Simulation summary

fluorite-type PtAl₂ [Fm3̄m], biaxially strained by +1.5% in the (110) plane
functional: r²SCAN
electronic DOS in a window of about ±0.2 eV centered on the Fermi energy: 0.378 states/eV per atom
average band velocity magnitude at E_F: 10.24 10⁵ m/s
average in-plane stress (tensile positive): 2.427 GPa

beta-Ti, at a pressure of 6 GPa
functional: GGA-PBE
electronic DOS in a window of about ±0.2 eV centered on the Fermi energy: 2.129 states/eV per atom
average band velocity magnitude at E_F: 3.136 10⁵ m/s

LiIr [P6̄m2]
functional: LDA
electronic DOS in a window of about ±0.2 eV centered on the Fermi energy: 0.612 states/eV per atom

delta-Al₃Ni₂
functional: WC
electronic DOS in a window of about ±0.2 eV centered on the Fermi energy: 0.257 states/eV per atom